DFT results

r2SCAN+rVV10 predicts that C8H12BrN3O3S (P21) has an elastic constant (C46) of -1.0 GPa. r2SCAN+rVV10 predicts that monoclinic germanium monophosphide has an elastic constant (C46) of 18.8 GPa. r2SCAN+U predicts that triclinic HgV₂(P₂O₇)₂ (P1̄) has an elastic constant (C45) of -15.8 GPa, an elastic constant (C46) of -8.4 GPa and an elastic constant (C56) of 16.0 GPa. r2SCAN+rVV10 predicts that triclinic magnesium hexafluoroantimonate (MgSb₂F₁₂) (P1̄) has an elastic constant (C45) of -0.1 GPa, an elastic constant (C46) of -1.9 GPa and an elastic constant (C56) of -5.4 GPa. r2SCAN gives cubic Co₅MnSe₈ (F4̄3m) an elastic constant (C11) of 137 GPa, an elastic constant (C12) of 64.1 GPa and an elastic constant (C44) of 49.4 GPa. r2SCAN+rVV10 gives orthorhombic K₂SrCdSb₂ (Pmc2₁) an elastic constant (C44) of 15.5 GPa, an elastic constant (C55) of 21.9 GPa and an elastic constant (C66) of 12.6 GPa. r2SCAN gives cubic HfZrRuRh (F4̄3m) an elastic constant (C11) of 219 GPa, an elastic constant (C12) of 176 GPa and an elastic constant (C44) of 64.2 GPa. r2SCAN+rVV10 gives Cs4CuAgAs2 (C2/m) an elastic constant (C11) of 33.2 GPa, an elastic constant (C12) of 12.2 GPa, an elastic constant (C13) of 19.3 GPa, an elastic constant (C22) of 43.8 GPa, an elastic constant (C23) of 8.5 GPa and an elastic constant (C33) of 28.8 GPa. r2SCAN predicts that monoclinic Ti₉In₃O₂ (C2) (remark: elastically unstable) has an elastic constant (C46) of -31.7 GPa. r2SCAN gives NdCo2Al8 (Pbam) an elastic constant (C11) of 208 GPa, an elastic constant (C12) of 59.4 GPa, an elastic constant (C13) of 66.0 GPa, an elastic constant (C22) of 188 GPa, an elastic constant (C23) of 74.9 GPa and an elastic constant (C33) of 211 GPa. r2SCAN predicts that NiPtGe2 (P21/m) has an elastic constant (C11) of 237 GPa, an elastic constant (C12) of 138 GPa, an elastic constant (C13) of 123 GPa, an elastic constant (C22) of 215 GPa, an elastic constant (C23) of 111 GPa and an elastic constant (C33) of 204 GPa. r2SCAN gives orthorhombic Ti₃NbMn₄ (Pmmm) an elastic constant (C11) of 256 GPa, an elastic constant (C12) of 53.3 GPa, an elastic constant (C13) of 58.1 GPa, an elastic constant (C22) of 216 GPa, an elastic constant (C23) of 112 GPa and an elastic constant (C33) of 207 GPa. r2SCAN predicts that monoclinic Co₅Pd (C2/m) has an elastic constant (C11) of 316 GPa, an elastic constant (C12) of 177 GPa, an elastic constant (C13) of 110 GPa, an elastic constant (C22) of 260 GPa, an elastic constant (C23) of 170 GPa and an elastic constant (C33) of 292 GPa. r2SCAN+U and HSE06 predicts that monoclinic GaWMoO₆ (Pc) has an elastic constant (C11) of 314 GPa, an elastic constant (C12) of 210 GPa, an elastic constant (C13) of 182 GPa, an elastic constant (C22) of 312 GPa, an elastic constant (C23) of 182 GPa and an elastic constant (C33) of 404 GPa. r2SCAN gives Cs2Na2B10O17 (C2/c) an elastic constant (C46) of -11.5 GPa. r2SCAN gives tetragonal Y₂Pt₃AgSn₄ (P4̄m2) an elastic constant (C11) of 135 GPa, an elastic constant (C12) of 81.9 GPa, an elastic constant (C13) of 111 GPa, an elastic constant (C33) of 158 GPa, an elastic constant (C44) of 16.1 GPa and an elastic constant (C66) of 28.0 GPa. r2SCAN predicts that Sc5MoN6 (C2/m) has an elastic constant (C46) of 8.3 GPa. r2SCAN gives cubic Mg₃GeN (Pm3̄m) an elastic constant (C11) of 125 GPa, an elastic constant (C12) of 68.5 GPa and an elastic constant (C44) of 72.0 GPa. r2SCAN+rVV10 predicts that orthorhombic Nb₄SiTe₄ (Pbam) has an elastic constant (C11) of 34.9 GPa, an elastic constant (C12) of 11.2 GPa, an elastic constant (C13) of 11.4 GPa, an elastic constant (C22) of 33.6 GPa, an elastic constant (C23) of 6.0 GPa and an elastic constant (C33) of 221 GPa. r2SCAN gives La2AlSn (Amm2) an elastic constant (C44) of 27.4 GPa, an elastic constant (C55) of 25.1 GPa and an elastic constant (C66) of 59.2 GPa. r2SCAN+U and HSE06 predicts that LaMgMnSnO6 (Pc) has an elastic constant (C46) of -1.8 GPa. r2SCAN gives tetragonal TiRhIn (P4/mmm) an elastic constant (C11) of 263 GPa, an elastic constant (C12) of 63.4 GPa, an elastic constant (C13) of 108 GPa, an elastic constant (C33) of 177 GPa, an elastic constant (C44) of 72.7 GPa and an elastic constant (C66) of 62.2 GPa. r2SCAN gives monoclinic Ag₈ZnGa₂ (C2/m) an elastic constant (C44) of 45.8 GPa, an elastic constant (C55) of 14.6 GPa, an elastic constant (C66) of 42.5 GPa, an elastic constant (C15) of -11.5 GPa, an elastic constant (C25) of -1.5 GPa and an elastic constant (C35) of 10.2 GPa. r2SCAN predicts that tetragonal La₆AlSn (P4/mmm) has an elastic constant (C11) of 62.7 GPa, an elastic constant (C12) of 29.9 GPa, an elastic constant (C13) of 29.2 GPa, an elastic constant (C33) of 65.7 GPa, an elastic constant (C44) of 29.8 GPa and an elastic constant (C66) of 29.1 GPa.